crystal, symmetry, theory, result
Cr2MoO6, Pbcn, r2SCAN+U, cell volume V (Z = 4) 372.2 Å³; volume per atom 10.34 Å³
MoO4Zr, I4_1/amd, r2SCAN+U, unit-cell volume (24 atoms) 252.7 Å³
S3Sn2Te, C2/m, r2SCAN+D3(BJ), unit cell volume 635.9 Å³; number of formula units Z 4
S2SeSn3Te3, R3, rev-vdW-DF2, cell volume V (hexagonal axes) 751.2 Å³; number of atoms in the cell 27; volume per atom 27.82 Å³
NiRu6Ta5, Immm, DFT (r2SCAN), cell volume V (24 atoms) 365.0 Å³
CoMg3MnNi, F-43m, DFT (r2SCAN), cell volume (Z = 16) 1517 Å³; volume per atom 15.80 Å³
LaAg2InO4, P-3m1, DFT (r2SCAN), unit-cell volume 137.7 Å³; number of atoms in the cell 8
Cd5Pt, P-62m, DFT (PBEsol), unit cell volume (6 atoms) 112.3 Å³
rhombohedral I3Sb, R-3, PBE+D3(BJ), "unit-cell volume (hexagonal axes, 24 atoms) 967.5 Å³"
Ga2TeS, Fmmm, DFT (r2SCAN), unit cell volume 817.2 Å³; number of formula units Z 8
TiW, Pm-3m, SevenNet-l3i5 (machine-learned potential), cell volume 31.88 Å³; number of atoms in the cell 2; volume per atom 15.94 Å³
PbTe2Zn, P3m1, DFT (LDA), unit-cell volume (8 atoms) 277.5 Å³
O3PbTh, P4/nmm, DFT (r2SCAN), unit cell volume 172.7 Å³; number of formula units Z 2; volume per atom 17.27 Å³
Cu2Si2Y, I4/mmm, DFT (PBEsol), volume of the conventional unit cell (10 atoms) 152.5 Å³
LuOs2Si, R-3m, DFT (PBE), "cell volume (hexagonal axes, Z = 9) 598.7 Å³; volume per atom 16.63 Å³"
Pt3Rh, Pmmn, DFT (PBEsol), volume of the unit cell 117.9 Å³; number of formula units Z 2; volume per atom 14.74 Å³
Ru2PtNi, P-6m2, PET-OMAD-S (machine-learned potential), unit-cell volume (Z = 1) 52.55 Å³
Ni5PTi, P4/mmm, DFT (r2SCAN), volume of the unit cell 80.85 Å³; number of atoms in the cell 7; volume per atom 11.55 Å³
Mg2NiO6Pd, R3, DFT (PBEsol), "unit cell volume (hexagonal axes, Z = 3) 297.9 Å³; volume per atom 9.929 Å³"
CrW, Imma, DFT (r2SCAN), unit cell volume 111.5 Å³; number of atoms in the cell 8; volume per atom 13.94 Å³
CrSnSe3, R-3, r2SCAN+rVV10, unit cell volume (hexagonal axes) 716.1 Å³; number of atoms in the cell 30; volume per atom 23.87 Å³
S2SeZn3, P-4m2, Stillinger-Weber (force field), cell volume 249.8 Å³; number of formula units Z 2
LaO6SbSrZn, Pc, DFT (r2SCAN), volume of the conventional unit cell (20 atoms) 256.4 Å³; volume per atom 12.82 Å³
AgAl3As2Te2, P-4m2, DFT (r2SCAN), unit cell volume 212.7 Å³; number of atoms in the cell 8